DFT results

| Formula | Space group | Case | Theory | Result |
|---|---|---|---|---|
| Pt2Si | Immm | on the lattice of Cu2Si | DFT-LDA | wavenumber of the lowest-lying optical phonon at the Brillouin zone centre (negative if imaginary) 126.2 1/cm |
| ordered Al0.75Ga0.25P0.5As0.5 | Amm2 | uniaxial [100] strain of +1.6%, laterally clamped | r2SCAN+D3(BJ) | wavenumber of the lowest-lying optical phonon at the Brillouin zone centre (negative if imaginary) 81.89 1/cm; ⟨ε_∞⟩ 8.387; direction-averaged n(0) 2.896 |
| AgAuIn4 | P4/mmm | - | PET-OMAD-S (machine-learned potential) | wavenumber of the lowest-lying optical phonon at the Brillouin zone centre (negative if imaginary) 43.92 1/cm |
| ScCoIr2B2 | Cccm | +1% biaxial strain in the (010) plane | GGA-PBEsol | wavenumber of the lowest-lying optical phonon at the Brillouin zone centre (negative if imaginary) -80.90 1/cm |
| NiSe2 (nickel diselenide) | P-3m1 | - | r2SCAN+rVV10 | wavenumber of the lowest-lying optical phonon at the Brillouin zone centre (negative if imaginary) 137.4 1/cm |
| As2CdSn2 | R-3m | sheared by +4.5% between the [11-20] and [1-100] axes | GGA-PBEsol | wavenumber of the lowest-lying optical phonon at the Brillouin zone centre (negative if imaginary) 58.79 1/cm |
| TiNbO4 | I-4m2 | +1% uniaxial strain along [001] | SevenNet-0 (machine-learned potential) | wavenumber of the lowest-lying optical phonon at the Brillouin zone centre (negative if imaginary) 80.92 1/cm |
| As2Ga3N | P3m1 | - | r²SCAN | wavenumber of the lowest-lying optical phonon at the Brillouin zone centre (negative if imaginary) 58.00 1/cm |
| CsSbZn | P63/mmc | - | GGA-PBEsol | wavenumber of the lowest-lying optical phonon at the Brillouin zone centre (negative if imaginary) 35.68 1/cm |
| YCuSnSe2S | Cc | +1.2% biaxial strain in the (100) plane | r²SCAN | wavenumber of the lowest-lying optical phonon at the Brillouin zone centre (negative if imaginary) 48.05 1/cm; ⟨ε_∞⟩ 8.651; direction-averaged n(0) 2.941 |
| ordered Mg0.5Hg0.5Se0.25Te0.75 | P3m1 | - | MACE-MPA-0 (machine-learned potential) | wavenumber of the lowest-lying optical phonon at the Brillouin zone centre (negative if imaginary) 23.21 1/cm |
| Pb5S6Sr | C2/m | at 1.5 GPa | GGA-PBEsol | wavenumber of the lowest-lying optical phonon at the Brillouin zone centre (negative if imaginary) 53.27 1/cm |
| Al3MnRh2 | P4/mmm | under biaxial strain of +1.5% in the (001) plane | SevenNet-0 (machine-learned potential) | wavenumber of the lowest-lying optical phonon at the Brillouin zone centre (negative if imaginary) 102.4 1/cm |
| Ba2BrClO2Zn | I4mm | - | r2SCAN+D3(BJ)-ATM | wavenumber of the lowest-lying optical phonon at the Brillouin zone centre (negative if imaginary) 68.89 1/cm; ⟨ε_∞⟩ 3.842; direction-averaged n(0) 1.960; birefringence (n_e − n_o) -0.028 |
| Al6CuRu | Fm-3m | - | DFT-LDA | wavenumber of the lowest-lying optical phonon at the Brillouin zone centre (negative if imaginary) 102.3 1/cm |
| LaCo3Pd2 | Cmmm | -3% uniaxial strain along [010] | MACE-MPA-0 (machine-learned potential) | wavenumber of the lowest-lying optical phonon at the Brillouin zone centre (negative if imaginary) 77.47 1/cm |